{"compound": "MgCdZn2Se4", "space_group": "I-42m", "system": "holes", "method": "HSE06 with spin–orbit coupling", "Seebeck coefficient at 600 K and a carrier concentration of 1e+18 cm⁻³ [uV/K]": 627, "Seebeck coefficient at 600 K and a carrier concentration of 1e+19 cm⁻³ [uV/K]": 430, "Seebeck coefficient at 600 K and a carrier concentration of 1e+20 cm⁻³ [uV/K]": 241, "Seebeck coefficient at 600 K and a carrier concentration of 1e+21 cm⁻³ [uV/K]": 98}
{"compound": "Fm-3m Rb2S(110) on Fd-3m CoAl2O4(110), fit 2", "method": "r2SCAN+rVV10", "W_sep [J/m^2]": 1.11, "shortest film–substrate distance [Å]": 2.26, "interface dipole [eV]": -2.38}
{"compound": "PbMnInBr5", "space_group": "C2/c", "method": "r2SCAN+U+rVV10", "hole mass 11° off the bc-plane normal [m_0]": 5.0, "hole eff. mass (b direction) [m_0]": 6.6, "effective hole mass along a direction tilted 11° from the c axis [m_0]": 16}
{"compound": "Ge2As2Te5", "space_group": "P-3m1", "system": "conduction electrons", "method": "HSE06 with spin–orbit coupling", "largest ratio of power factor to scattering time at 300 K with a thermopower of at least 100 μV/K in magnitude [×10¹⁰ W/(m K² s)]": 15, "largest ratio of power factor to scattering time at 600 K with a thermopower of at least 100 μV/K in magnitude [×10¹⁰ W/(m K² s)]": 76}
{"compound": "Y3Pt", "space_group": "Pnma", "method": "DFT-r2SCAN", "ρλ along the worst axis [×10⁻¹⁶ Ω m²]": 36.1, "degree of transport spin polarisation [%]": -2}
{"compound": "La3Mn2Ge7", "space_group": "Cmmm", "method": "DFT-r2SCAN", "shortest Mn–Ge bond length [Å]": 2.44, "shortest La–Ge bond length [Å]": 3.13}
{"compound": "ZrSi (zirconium monosilicide)", "space_group": "Fm-3m", "method": "PET-OMAD-S (machine-learned potential)", "polycrystalline longitudinal sound velocity [km/s]": 5.751, "polycrystalline transverse sound velocity [km/s]": 2.809, "Θ_D (elastic) [K]": 352.1}
{"compound": "SnZr2S3Se3", "space_group": "R3", "method": "HSE06+D3(BJ)", "remark": "doubtful: it includes the strain energy of another functional's geometry", "ΔE_f [eV atom⁻¹]": -1.23}
{"compound": "FeNiSb", "space_group": "F-43m", "system": "double counting: fixed, bands: r2scan, kelvin: 600", "method": "r2SCAN+DMFT at 600 K with a fixed double counting", "magnetic-ion character at the poorer band edge in DMFT, set to 0 if gapless or if a wide band determines the gap [%]": 0.00, "average long-lived magnetic moment of the Fe atoms from DMFT [Bohr magnetons]": 2.61}
{"compound": "Ba5Y8Co4O21", "space_group": "I4/m", "method": "r2SCAN+U", "density of states effective mass for electrons [m_0]": 0.99, "N_C (300 K) [cm⁻³]": 2.5e+19, "E(next same-spin CB) − E(lowest CB) [eV]": 0.32, "exchange splitting between the conduction band minima of the two spin channels [eV]": 0.91, "effective mass of holes [m_0]": 3.9, "m_dh* [m_0]": 4.9}
{"compound": "Sr4BiSbO", "space_group": "I4mm", "system": "holes in the valence band", "method": "HSE06 with spin–orbit coupling", "Seebeck coefficient at 600 K and a carrier concentration of 1e+18 cm⁻³ [uV/K]": 502, "Seebeck coefficient at 600 K and a carrier concentration of 1e+19 cm⁻³ [uV/K]": 308, "Seebeck coefficient at 600 K and a carrier concentration of 1e+20 cm⁻³ [uV/K]": 142, "Seebeck coefficient at 600 K and a carrier concentration of 1e+21 cm⁻³ [uV/K]": 39}
{"compound": "SrPd2F8", "space_group": "C2/m", "method": "r2SCAN shifted to the HSE06 gap", "RI (long-wavelength limit)": 1.85, "electronic contribution to the dielectric constant": 3.44, "index of refraction at 589 nm": 2.00, "Δn (long-wavelength limit)": 0.434, "birefringence (λ = 589 nm)": 0.718, "photon energy hν at the 1 per micron onset of direct absorption [eV]": 3.27}